BPSe₄ in I4̄ | PBEsol | E_form -0.1 eV/atom
rock-salt MgSe, under an applied pressure of 3 GPa | PW91 | atomic volume 20 A^3/atom